First-principles data

crystal, space group, system, method, remark, result
calcium tungsten oxide (Ca₃WO₆), "R-3, #148", calcium-site vacancy, r2SCAN with HSE06 band edges, -, zero-phonon line for electron capture in charge state -1 2.94 eV; lattice relaxation energy for electron capture by the -1 charge state 1.45 eV; average phonon energy for electron capture in charge state -1 55 meV; lower limit on the Huang–Rhys factor for electron capture by a center of charge -1 26.5; classical electron capture barrier ΔE_b (initial charge -1) 0.38 eV; emission peak energy for radiative electron capture in charge state -1 1.49 eV
chalcopyrite CdGeAs₂, -, nickel replacing germanium, r2SCAN+rVV10 with HSE06 band edges, -, zero-phonon energy for hole capture at a centre of charge -1 0.30 eV; lattice relaxation energy for hole capture by the -1 charge state 0.06 eV; emission peak energy for radiative hole capture in charge state -1 0.25 eV; PL band width W(300 K) for hole capture by the -1 state 0.13 eV
zinc tungsten oxide (Zn₂WO₄), "C2/c, #15", zinc-site vacancy, r2SCAN with HSE06 band edges, -, zero-phonon energy for hole capture at a centre of charge -1 0.95 eV; lattice relaxation energy for hole capture by the -1 charge state 0.22 eV; emission peak energy for radiative hole capture in charge state -1 0.73 eV; PL band width W(300 K) for hole capture by the -1 state 0.25 eV
Ba₂B₄Se₁₃, "P2₁/c, #14", "arsenic replacing selenium, Wyckoff position 4e at (0.04, 0.15, 0.84)", r2SCAN with HSE06 band edges, -, zero-phonon line for electron capture in charge state 0 1.52 eV; lattice relaxation energy for electron capture by the 0 charge state 0.62 eV; average phonon energy for electron capture in charge state 0 23 meV; classical electron capture barrier ΔE_b (initial charge 0) 0.32 eV; emission peak energy for radiative electron capture in charge state 0 0.90 eV; emission bandwidth at room temperature for electron capture by a center of charge 0 0.44 eV
NbO2, P21/c, "O vacancy, site 4e at 0.12 0.73 0.4", r2SCAN with HSE06 band edges, further charges may be stable, zero-phonon energy for hole capture at a centre of charge 0 0.61 eV; lattice relaxation energy for hole capture by the 0 charge state 0.24 eV; classical NMP hole-capture barrier (initial charge state 0) 0.14 eV; emission peak energy for radiative hole capture in charge state 0 0.36 eV
SrSnSi₃O₉, "P-6c2, #188", lithium replacing strontium, r2SCAN with HSE06 band edges, further charges may be stable, zero-phonon line for electron capture in charge state 0 4.05 eV; lattice relaxation energy for electron capture by the 0 charge state 1.41 eV; emission peak energy for radiative electron capture in charge state 0 2.64 eV; emission bandwidth at room temperature for electron capture by a center of charge 0 0.82 eV
ferroelectric LiNbO₃, "R3c, #161", copper replacing niobium, HSE06, further charges may be stable, zero-phonon line for electron capture in charge state -2 2.99 eV; lattice relaxation energy for electron capture by the -2 charge state 0.95 eV; average phonon energy for electron capture in charge state -2 81 meV; lower limit on the Huang–Rhys factor for electron capture by a center of charge -2 11.7; classical electron capture barrier ΔE_b (initial charge -2) 1.09 eV; emission peak energy for radiative electron capture in charge state -2 2.04 eV
Si2(CN2)N2, Aea2, B on Si's site, r2SCAN with HSE06 band edges, further charges may be stable, zero-phonon line for electron capture in charge state 0 4.00 eV; average phonon energy for electron capture in charge state 0 102 meV
calcium niobium oxide (Ca₄Nb₂O₉), "P2₁/c, #14", "oxygen-site vacancy, Wyckoff position 4e at (0.48, 0.21, 0.22)", r2SCAN with HSE06 band edges, further charges may be stable, zero-phonon energy for hole capture at a centre of charge +1 3.81 eV
foordite (SnNb₂O₆), -, niobium-on-tin antisite, r2SCAN with HSE06 band edges, further charges may be stable, zero-phonon line for electron capture in charge state +3 1.35 eV; lattice relaxation energy for electron capture by the +3 charge state 0.71 eV; average phonon energy for electron capture in charge state +3 55 meV; lower limit on the Huang–Rhys factor for electron capture by a center of charge +3 12.9; classical electron capture barrier ΔE_b (initial charge +3) 0.15 eV; emission peak energy for radiative electron capture in charge state +3 0.64 eV
La(CN₂)F, "Cmcm, #63", native fluorine interstitial, r2SCAN with HSE06 band edges, -, zero-phonon line for electron capture in charge state 0 3.67 eV; lattice relaxation energy for electron capture by the 0 charge state 1.68 eV; emission peak energy for radiative electron capture in charge state 0 1.99 eV; emission bandwidth at room temperature for electron capture by a center of charge 0 0.85 eV
Li₄GeO₄, "Cmcm, #63", antimony replacing germanium, r2SCAN with HSE06 band edges, -, zero-phonon energy for hole capture at a centre of charge 0 3.71 eV; lattice relaxation energy for hole capture by the 0 charge state 1.51 eV; mean phonon energy of the q → q + 1 hole-capture transition with q = 0 66 meV; lower bound on the Huang–Rhys factor S for hole capture in charge state 0 22.7; classical NMP hole-capture barrier (initial charge state 0) 0.80 eV; emission peak energy for radiative hole capture in charge state 0 2.20 eV
silver zinc aluminum fluoride (AgZnAlF₆), "P-31c, #163", zinc-on-silver antisite, r2SCAN with HSE06 band edges, -, zero-phonon energy for hole capture at a centre of charge 0 3.64 eV; mean phonon energy of the q → q + 1 hole-capture transition with q = 0 42 meV
Si₂ON₂, "Cmc2₁, #36", titanium at an interstitial site, HSE06, -, zero-phonon energy for hole capture at a centre of charge +1 3.72 eV; lattice relaxation energy for hole capture by the +1 charge state 0.80 eV; mean phonon energy of the q → q + 1 hole-capture transition with q = +1 81 meV; lower bound on the Huang–Rhys factor S for hole capture in charge state +1 9.9; classical NMP hole-capture barrier (initial charge state +1) 2.65 eV; emission peak energy for radiative hole capture in charge state +1 2.92 eV
MgBeS2, I-42d, Li on Be's site, r2SCAN with HSE06 band edges, further charges may be stable, zero-phonon line for electron capture in charge state 0 3.14 eV; lattice relaxation energy for electron capture by the 0 charge state 0.66 eV; average phonon energy for electron capture in charge state 0 45 meV; lower limit on the Huang–Rhys factor for electron capture by a center of charge 0 14.6; classical electron capture barrier ΔE_b (initial charge 0) 2.33 eV; emission peak energy for radiative electron capture in charge state 0 2.48 eV
platinum sulfide (PtS₂), "R-3m, #166", fluorine replacing sulfur, r2SCAN+rVV10 with HSE06 band edges, -, zero-phonon energy for hole capture at a centre of charge 0 1.00 eV; lattice relaxation energy for hole capture by the 0 charge state 0.12 eV; mean phonon energy of the q → q + 1 hole-capture transition with q = 0 34 meV; lower bound on the Huang–Rhys factor S for hole capture in charge state 0 3.6; classical NMP hole-capture barrier (initial charge state 0) 1.55 eV; emission peak energy for radiative hole capture in charge state 0 0.88 eV
AgGaSiSe₄, "I-4, #82", silicon-site vacancy, r2SCAN+rVV10 with HSE06 band edges, further charges may be stable, zero-phonon line for electron capture in charge state 0 1.43 eV; lattice relaxation energy for electron capture by the 0 charge state 1.08 eV; average phonon energy for electron capture in charge state 0 16 meV; lower limit on the Huang–Rhys factor for electron capture by a center of charge 0 69.3; classical electron capture barrier ΔE_b (initial charge 0) 0.03 eV
GaAl3O6, R-3, "F on O's site, site 18f at 0.0 0.31 0.13", r2SCAN with HSE06 band edges, further charges may be stable, zero-phonon energy for hole capture at a centre of charge 0 5.85 eV; lattice relaxation energy for hole capture by the 0 charge state 1.73 eV; mean phonon energy of the q → q + 1 hole-capture transition with q = 0 75 meV; lower bound on the Huang–Rhys factor S for hole capture in charge state 0 23.1; classical NMP hole-capture barrier (initial charge state 0) 2.45 eV; emission peak energy for radiative hole capture in charge state 0 4.12 eV
Ag₂CdZn₃Ga₂S₈, "P1, #1", cadmium-site vacancy, r2SCAN with HSE06 band edges, further charges may be stable, zero-phonon line for electron capture in charge state -1 1.61 eV; lattice relaxation energy for electron capture by the -1 charge state 0.26 eV; average phonon energy for electron capture in charge state -1 32 meV; lower limit on the Huang–Rhys factor for electron capture by a center of charge -1 8.0; classical electron capture barrier ΔE_b (initial charge -1) 1.78 eV; emission peak energy for radiative electron capture in charge state -1 1.35 eV
Ba2InNbO6, Fm-3m, K on Ba's site, r2SCAN with HSE06 band edges, -, zero-phonon line for electron capture in charge state 0 4.51 eV; lattice relaxation energy for electron capture by the 0 charge state 1.04 eV; average phonon energy for electron capture in charge state 0 49 meV; lower limit on the Huang–Rhys factor for electron capture by a center of charge 0 21.2; classical electron capture barrier ΔE_b (initial charge 0) 2.90 eV; emission peak energy for radiative electron capture in charge state 0 3.47 eV
aragonite-type PbCO₃, -, bismuth replacing lead, r2SCAN with HSE06 band edges, further charges may be stable, zero-phonon energy for hole capture at a centre of charge 0 3.43 eV; lattice relaxation energy for hole capture by the 0 charge state 1.66 eV; mean phonon energy of the q → q + 1 hole-capture transition with q = 0 48 meV; lower bound on the Huang–Rhys factor S for hole capture in charge state 0 34.3; classical NMP hole-capture barrier (initial charge state 0) 0.47 eV; emission peak energy for radiative hole capture in charge state 0 1.77 eV
indium aluminum phosphide (In₇AlP₈), "F-43m, #216", native phosphorus interstitial, r2SCAN+rVV10 with HSE06 band edges, -, zero-phonon energy for hole capture at a centre of charge -1 1.33 eV; lattice relaxation energy for hole capture by the -1 charge state 0.28 eV; mean phonon energy of the q → q + 1 hole-capture transition with q = -1 34 meV; lower bound on the Huang–Rhys factor S for hole capture in charge state -1 8.2; classical NMP hole-capture barrier (initial charge state -1) 1.00 eV; emission peak energy for radiative hole capture in charge state -1 1.05 eV
double perovskite La₂ZnPtO₆, -, native oxygen interstitial, r2SCAN with HSE06 band edges, further charges may be stable, zero-phonon energy for hole capture at a centre of charge -2 1.95 eV; classical NMP hole-capture barrier (initial charge state -2) 0.21 eV
C₃H₃InO₆, "P6₃, #173", "fluorine replacing oxygen, Wyckoff position 6c at (0.02, 0.58, 0.76)", r2SCAN+rVV10 with HSE06 band edges, -, zero-phonon energy for hole capture at a centre of charge 0 3.82 eV; lattice relaxation energy for hole capture by the 0 charge state 2.43 eV; mean phonon energy of the q → q + 1 hole-capture transition with q = 0 82 meV; emission peak energy for radiative hole capture in charge state 0 1.40 eV; PL band width W(300 K) for hole capture by the 0 state 1.09 eV